Simulation summary

SiSeS (space group Pna2_1, no. 33) by r2SCAN+rVV10 => volume of the unit cell (Z = 4) 281.6 Å³
Y2In3N5 (space group Immm) by r2SCAN => unit cell volume 270.2 Å³, number of formula units Z 2
chromium ditelluride (space group Fd-3m, no. 227) by r2SCAN => volume of the conventional unit cell 1315 Å³, number of atoms in the cell 48
LiAgUBr6 (space group Pnn2, no. 34) by r2SCAN+U => unit cell volume (18 atoms) 539.8 Å³, volume per atom 29.99 Å³
C15 ZrFe2 (space group Fd-3m, no. 227) by revPBE => volume of the unit cell (24 atoms) 356.1 Å³, volume per atom 14.84 Å³
ZrTiSeTe3 (space group Pm, no. 6) by r2SCAN+D3(BJ) => cell volume V 166.4 Å³, number of formula units Z 1
Ba2PbSnSe3S (space group Pm, no. 6) by optB88-vdW => unit cell volume (8 atoms) 263.9 Å³
Sc2Hf3N4 (space group P-3m1) by r2SCAN => cell volume V (9 atoms) 114.9 Å³
PbTe2 (space group Pnnm, no. 58) by r2SCAN => unit-cell volume (6 atoms) 237.3 Å³
RhNbO4 (space group P-42_1m, no. 113) by HSEsol => conventional cell volume (12 atoms) 129.7 Å³
PtInGa4 (space group P2_1/m, no. 11) by r2SCAN => cell volume (Z = 2) 221.6 Å³, volume per atom 18.47 Å³
BaLu6Ge7O24 (space group P21/m) by r2SCAN => volume of the conventional unit cell (Z = 2) 1047 Å³
Pb4ZnTiNb2O12 (space group Pm, no. 6) by r2SCAN => volume of the conventional unit cell 271.0 Å³, number of formula units Z 1
CrRuTe3 (space group P-31c, no. 163) by r2SCAN+rVV10 => unit cell volume 460.2 Å³, number of formula units Z 4
CsCl-type YIr by SevenNet-0 (machine-learned potential) => unit cell volume (Z = 1) 40.63 Å³
2H-tungsten(IV) selenide (space group P6_3/mmc, no. 194) by r2SCAN+rVV10 => cell volume (6 atoms) 124.0 Å³, volume per atom 20.67 Å³
α-lead(IV) oxide by LDA (remark: doubtful: it relaxed to a cell whose proportions differ from the given one's by over 8%) => cell volume 156.3 Å³, number of atoms in the cell 12
K4Cu2SbBi (space group Amm2, no. 38) by N12 => volume of the unit cell (16 atoms) 535.9 Å³
Ca4IrO6 (space group R-3c, no. 167) by r2SCAN => unit-cell volume (hexagonal axes) 839.5 Å³, number of formula units Z 6
TaRu2 (space group Pnma, no. 62) by r2SCAN+rVV10 => cell volume (Z = 4) 178.8 Å³, volume per atom 14.90 Å³
In2SiTe4 (space group I-4, no. 82) by r2SCAN+rVV10 => cell volume V 500.1 Å³, number of atoms in the cell 14
Ca4ZnCdSi2 (space group P4/mmm, no. 123) by PBEsol => unit cell volume 186.9 Å³, number of formula units Z 1
Cd4SeTe3 (space group Pmm2, no. 25) by Stillinger-Weber (force field) => volume of the conventional unit cell 258.5 Å³, number of formula units Z 1
ordered In0.75Ga0.25N (space group P-43m, no. 215) by PET-OMAD-S (machine-learned potential) => volume of the conventional unit cell (8 atoms) 115.2 Å³
CaV2O4 (space group P-1, no. 2) by r2SCAN+U => volume of the conventional unit cell (14 atoms) 169.4 Å³, volume per atom 12.10 Å³
Sr2PbSe3 (space group P-3m1, no. 164) by r2SCAN+rVV10 => cell volume V 180.2 Å³, number of atoms in the cell 6, volume per atom 30.04 Å³
Zn4OTe3 (space group P-43m, no. 215) by r2SCAN+SOC => unit cell volume (8 atoms) 187.6 Å³
Mn22PdB6 (space group Fm-3m, no. 225) by r2SCAN => unit cell volume (Z = 4) 1314 Å³, volume per atom 11.33 Å³
YAl5N6 (space group P2/m, no. 10) by PBEsol => unit-cell volume 112.4 Å³, number of atoms in the cell 12
HfZr3S8 (space group P-4m2, no. 115) by PBE => unit cell volume 248.7 Å³, number of formula units Z 1
barium monoaluminate (space group R-3, no. 148) by r2SCAN => volume of the conventional unit cell (hexagonal axes) 578.3 Å³, number of formula units Z 6, volume per atom 13.77 Å³
molybdenum by r2SCAN-L => conventional cell volume (2 atoms) 31.64 Å³